compound	symmetry	lab value	functional	remark	result
Cs6Br2Cl3F	C2/m	-	DFT-HSE06	-	calculated lowest direct bandgap 5.80 eV; calculated electronic band gap Eg with SOC included 5.66 eV; calculated SOC-corrected minimum direct gap 5.66 eV
NH4AlGeO4	Pna2_1	-	DFT-HSE06	-	calculated lowest direct bandgap 5.86 eV
Y6ZnGe2S14	P3	-	DFT-HSE06	-	calculated lowest direct bandgap 3.04 eV
Ba2EuNbO6	Fm-3m	-	DFT-HSE06	-	calculated lowest direct bandgap 3.92 eV
Rb5NdO4	Pmmn	-	DFT-HSE06	4f levels left out	calculated lowest direct bandgap 2.97 eV
Nb3SI3Cl4	P3m1	-	DFT-HSE06	-	calculated lowest direct bandgap 1.66 eV; calculated electronic band gap Eg with SOC included 1.42 eV; calculated SOC-corrected minimum direct gap 1.47 eV
C6H10BaNiO11	Cc	-	r2SCAN+U+rVV10	-	calculated lowest direct bandgap 4.63 eV
Nb4Rh5Bi5	I-4	-	DFT-HSE06	-	calculated lowest direct bandgap 1.62 eV; calculated electronic band gap Eg with SOC included 1.16 eV; calculated SOC-corrected minimum direct gap 1.56 eV
scheelite-type calcium selenate	-	-	DFT-HSE06	-	calculated lowest direct bandgap 5.86 eV; calculated electronic band gap Eg with SOC included 5.82 eV
AgRu(SO4)2	C2/m	-	DFT-HSE06	-	calculated lowest direct bandgap 2.39 eV
K3Ta2AsS11	Cc	optical gap = 2.21 eV (powder, electronic absorption spectroscopy)	vdW-DF2	-	calculated lowest direct bandgap 1.84 eV
C9H13N5S2	P-1	-	r2SCAN+rVV10	-	calculated lowest direct bandgap 3.11 eV